| compound | space group | system | method | remark | result | observed |
|---|---|---|---|---|---|---|
| cubic Hf3V3N | #227 | - | r2SCAN meta-GGA | - | magnetic moment per atom 0.01 μB/atom | - |
| β-ZnB4O7 | - | - | r2SCAN meta-GGA | - | mean energy of the longitudinal polar phonons 106 meV | - |
| LiMn2FeO4 | I-42m | - | r²SCAN+U | - | largest atomic magnetic moment 3.97 Bohr magnetons; Js 0.60 T; energetic preference for ferromagnetism over the lowest-lying alternative ordering -239 meV per magnetic atom | - |
| Ac2FeSbO7 | Imma | - | r²SCAN+U | - | Fe 3d orbital occupancy per atom 5.6; barycentre of the filled part of the Fe 3d band referenced to the valence band edge Ev -5.68 eV; Ac 6d orbital occupancy per atom 1.0; barycentre of the filled part of the Ac 6d band referenced to the valence band edge Ev -2.78 eV; Ac 5f orbital occupancy per atom 0.4; barycentre of the filled part of the Ac 5f band referenced to the valence band edge Ev -2.32 eV | - |
| NaF (100) on top of BaZrN2 (001) | - | - | r²SCAN+rVV10 | - | work of separation 0.406 J/m2; closest atomic contact across the interface 2.64 Å; interface dipole 0.000472 eV | - |
| orthorhombic PdF4 | #43 | fluorine vacancy, 16b site (0.11, 0.09, 0.78), in equilibrium with the compound's decomposition products | r²SCAN with HSE06 band edges | - | formation energy (EF = Eg/2) 0.65 eV | - |
| brannerite-type ZnV2O6 | C2/m | interstitial V | DD-RSH-CAM | further charges may be stable | ε(5+/4+) − Ev 1.54 eV; Ec − ε(5+/4+) 3.67 eV; ε(4+/2+) − Ev 1.74 eV; Ec − ε(4+/2+) 3.46 eV; ε(2+/+) − Ev 3.27 eV; Ec − ε(2+/+) 1.93 eV | - |
| Fr3KF4 | Cmmm | - | r2SCAN meta-GGA | - | average atomic basin volume of francium from Bader analysis 39.1 Å³; average atomic basin volume of potassium from Bader analysis 22.2 Å³; average atomic basin volume of fluorine from Bader analysis 18.6 Å³ | - |
| monoclinic LiTl4Br3I2 | #12 | - | r2SCAN meta-GGA | - | harmonic average of the effective mass of holes over crystal directions 0.671 m_0 | - |
| HfGeS | P4/nmm | - | r2SCAN meta-GGA | - | rms atomic displacement of hafnium per Cartesian direction at 298 K 0.061 Å; rms atomic displacement of germanium per Cartesian direction at 298 K 0.064 Å; rms atomic displacement of sulfur per Cartesian direction at 298 K 0.067 Å | - |
| monoclinic Sc2Cu2Zn3 | #12 | - | r2SCAN meta-GGA | - | L* (CIELAB colour) 80; a* 1; colour coordinate b* 6; C* value in CIELAB color space 6 | - |
| rhombohedral CaPt2Ga | #166 | - | r2SCAN meta-GGA | - | Ca 3d partial density of states at the Fermi level per eV per Ca atom 0.23; Pt 5d partial density of states at the Fermi level per eV per Pt atom 0.23; Ga 4s partial density of states at the Fermi level per eV per Ga atom 0.054; Ga 4p partial density of states at the Fermi level per eV per Ga atom 0.46 | - |
| orthorhombic RhAuZn4 | #71 | - | r2SCAN meta-GGA | - | intraband plasma frequency 5.11 eV; RMS Fermi velocity 7.68 ×10⁵ m/s; product of resistivity and mean free path 15.3 ×10⁻¹⁶ Ω m²; minimum unscreened plasma frequency 4.13 eV; largest intraband plasma frequency 6.48 eV; ρλ along the most favorable axis 9.35 ×10⁻¹⁶ Ω m² | - |
| monoclinic C3H3BrN2S3 | #11 | (001)-plane biaxial strain: -1.5% | rVV10 | - | harmonic average of the effective mass of holes over crystal directions 2.369 m_0; strain energy per atom 0.792 meV atom⁻¹; average in-plane stress (tensile positive) -0.554 GPa | - |
| monoclinic Am2O2Br | #12 | - | r2SCAN meta-GGA | - | total spin magnetic moment with spin-orbit coupling 12.70 μB per formula unit | - |
| Ba2InZrS5 | Cmc21 | - | r²SCAN+rVV10 | - | calculated electronic band gap 0.00 eV | - |
| diamond-cubic Ge | Fd-3m | K on Ge's site | r²SCAN with HSE06 band edges | further charges may be stable | ε(0/-) − Ev 0.01 eV; Ec − ε(0/-) 0.75 eV; ε(-/2-) − Ev 0.68 eV; Ec − ε(-/2-) 0.08 eV | - |
| tetragonal Cu2ScAlSe4 | #121 | (001)-plane biaxial strain: +0.5% | r2SCAN meta-GGA | - | lowest Γ-point phonon frequency excluding acoustic modes (imaginary reported as negative) 56.58 1/cm; average high-frequency dielectric constant 7.533; n∞ (orientational average) 2.745 | - |
| rhombohedral MoS2 (0001) on top of ZnO (0001)B, fit 2 | - | - | r²SCAN+rVV10 | - | work of separation 0.679 J/m2; closest atomic contact across the interface 2.27 Å | - |
| U2(C2O4)F6·2H2O | C2/c | at 300 K | r²SCAN+U | - | lattice thermal conductivity along the a axis 2.2 W/m·K; κL along b 1.6 W/m·K; LTC along the c-axis 2.8 W/m·K | - |
| omeiite (OsAs2) | #58 | - | HSE06 hybrid DFT | - | calculated electronic band gap 1.29 eV | optical gap 0.9 eV (298 K, diffuse reflectance) |
| monoclinic AlSnBrCl4 | #12 | - | r²SCAN+rVV10 | - | electron effective mass along b 0.29 m_0; electron effective mass me* at 16° to [101] 5.5 m_0; electron effective mass me* at 4° to [10−1] 39 m_0 | - |
| hexagonal Cr2SiBi | #187 | - | r²SCAN+rVV10 | - | E_f 0.19 eV/atom | - |
| diamond cubic Si | #227 | complex of substitutional selenium and a silicon interstitial | HSE06 hybrid DFT | Se_Si–Si_i(0) has rearranged away from the named sites | association energy (Fermi level at the valence band maximum, energy released on pairing) 0.49 eV; association energy (Fermi level in the middle of the gap, energy released on pairing) 2.74 eV; association energy (Fermi level at the conduction band minimum, energy released on pairing) 3.19 eV; association energy (neutral defects, energy released on pairing) 3.24 eV | - |